Computed values

r²SCAN gives Sr2IrSnN [P4/mmm] a N_4d(EF) of Sr in states/(eV·Sr atom) of 0.25, a N_5d(EF) of Ir in states/(eV·Ir atom) of 0.85, a N_5s(EF) of Sn in states/(eV·Sn atom) of 0.052, a N_5p(EF) of Sn in states/(eV·Sn atom) of 1.34 and a N_2p(EF) of N in states/(eV·N atom) of 0.22.
r²SCAN predicts that tricopper silicide [#59] has a N_3d(EF) of Cu in states/(eV·Cu atom) of 0.097 and a N_3p(EF) of Si in states/(eV·Si atom) of 0.41.
r²SCAN gives NiPd12In3 [#123] a N_3d(EF) of Ni in states/(eV·Ni atom) of 1.99, a N_4d(EF) of Pd in states/(eV·Pd atom) of 0.72, a N_5s(EF) of In in states/(eV·In atom) of 0.14 and a N_5p(EF) of In in states/(eV·In atom) of 0.13.
r²SCAN gives Pd2Ag3 [P21/m] a N_4d(EF) of Pd in states/(eV·Pd atom) of 0.58 and a N_4d(EF) of Ag in states/(eV·Ag atom) of 0.043.
r²SCAN predicts that V3SiB4 [Pmmm] has a N_3d(EF) of V in states/(eV·V atom) of 0.94, a N_3p(EF) of Si in states/(eV·Si atom) of 0.094 and a N_2p(EF) of B in states/(eV·B atom) of 0.062.
r²SCAN predicts that LaAm5N6 [#12] has a N_5d(EF) of La in states/(eV·La atom) of 0.17, a N_4f(EF) of La in states/(eV·La atom) of 0.031, a N_6d(EF) of Am in states/(eV·Am atom) of 0.19, a N_5f(EF) of Am in states/(eV·Am atom) of 1.45 and a N_2p(EF) of N in states/(eV·N atom) of 0.14.
r2SCAN+rVV10 gives Y6CuTe5 [#12] a N_4d(EF) of Y in states/(eV·Y atom) of 0.45, a N_3d(EF) of Cu in states/(eV·Cu atom) of 0.11, a N_5s(EF) of Te in states/(eV·Te atom) of 0.003 and a N_5p(EF) of Te in states/(eV·Te atom) of 0.051.
r²SCAN gives Sc5ZrRh6 [#65] a N_3d(EF) of Sc in states/(eV·Sc atom) of 0.35, a N_4d(EF) of Zr in states/(eV·Zr atom) of 0.53 and a N_4d(EF) of Rh in states/(eV·Rh atom) of 0.44.
r²SCAN predicts that Sc4Si3 [#220] has a N_3d(EF) of Sc in states/(eV·Sc atom) of 0.20 and a N_3p(EF) of Si in states/(eV·Si atom) of 0.013.
r2SCAN+U predicts that CuCo2Fe3(PO4)6 [#1] has a N_3d(EF) of Cu in states/(eV·Cu atom) of 0.033, a N_3d(EF) of Co in states/(eV·Co atom) of 0.33, a N_3d(EF) of Fe in states/(eV·Fe atom) of 0.066, a N_3p(EF) of P in states/(eV·P atom) of 0.003 and a N_2p(EF) of O in states/(eV·O atom) of 0.13.
r2SCAN+rVV10 gives laitakarite (Bi4Se2S) a N_6s(EF) of Bi in states/(eV·Bi atom) of 0.003, a N_6p(EF) of Bi in states/(eV·Bi atom) of 0.11, a N_4p(EF) of Se in states/(eV·Se atom) of 0.018 and a N_3p(EF) of S in states/(eV·S atom) of 0.007.
r²SCAN gives Y4Rh7Bi6 [#229] a N_4d(EF) of Y in states/(eV·Y atom) of 0.37, a N_4d(EF) of Rh in states/(eV·Rh atom) of 0.62, a N_6s(EF) of Bi in states/(eV·Bi atom) of 0.044 and a N_6p(EF) of Bi in states/(eV·Bi atom) of 0.25.